{"formula": "C5P4", "sg": "R3c", "xc": "PET-OMAD-S+D3(BJ) (machine-learned potential)", "unit cell volume (hexagonal axes) [Å³]": 937.9, "number of atoms in the cell": 54}
{"formula": "La4SBr5", "sg": "C2/m", "xc": "r2SCAN+rVV10", "unit cell volume (Z = 2) [Å³]": 628.2, "volume per atom [Å³]": 31.41}